{"formula": "BaCaMo2N2", "sg": "P-4m2", "xc": "PBEsol", "lowest Γ-point phonon frequency excluding acoustic modes (imaginary reported as negative) [cm^-1]": 86.31, "300 K lattice-scattering resistivity in the basal plane [μΩ cm]": 18.00, "electron-phonon coupling parameter": 0.285, "electron mean free path at 300 K [nm]": 9.523}